| compound | symmetry | method | remark | result |
|---|---|---|---|---|
| monoclinic (CNCl)(CCl$_{4}$) | P2$_{1}$/m | r2SCAN+D4 | - | unit cell volume 379.7 Å³; number of formula units Z 2 |
| orthorhombic Sr$_{2}$LaCu$_{4}$O$_{8}$ | Cmmm | r2SCAN | - | unit cell volume (30 atoms) 395.4 Å³; volume per atom 13.18 Å³ |
| monoclinic Pd$_{5}$Te | C2/m | PBEsol | - | unit cell volume (12 atoms) 186.6 Å³ |
| layered LiNiO2 | R-3m | MACE-MPA-0 (machine-learned potential) | - | unit cell volume (hexagonal axes, Z = 3) 104.5 Å³ |
| monoclinic Cd$_{3}$Zn$_{2}$STe$_{4}$ | Cm | PET-MAD-S 1.6 (machine-learned potential) | - | unit cell volume 605.3 Å³; number of formula units Z 2; volume per atom 30.26 Å³ |
| orthorhombic GaSc$_{2}$N$_{3}$ | Imm2 | r2SCAN | - | unit cell volume 161.9 Å³; number of atoms in the cell 12 |
| orthorhombic YAgSSe | Cmm2 | rMS-RPBEl | - | unit cell volume (16 atoms) 377.1 Å³; volume per atom 23.57 Å³ |
| orthorhombic TiV$_{2}$TaSi$_{4}$ | Pmm2 | PET-MAD-S 1.6 (machine-learned potential) | doubtful: it relaxed to a cell whose proportions differ from the given one's by over 8% | unit cell volume (8 atoms) 112.1 Å³ |
| monoclinic LiSbSeS | Pm | PW91 | - | unit cell volume 188.1 Å³; number of atoms in the cell 8 |
| HfSn2Se6 | P-31m | rev-vdW-DF2 | - | unit cell volume (Z = 1) 233.8 Å³ |
| tetragonal Cu$_{2}$Ag$_{2}$SnSb | P4mm | r2SCAN+rVV10 | - | unit cell volume (6 atoms) 107.5 Å³ |
| hexagonal ThRh$_{6}$SnAs$_{3}$ | P$\bar{6}$m2 | r2SCAN | - | unit cell volume (11 atoms) 182.1 Å³; volume per atom 16.55 Å³ |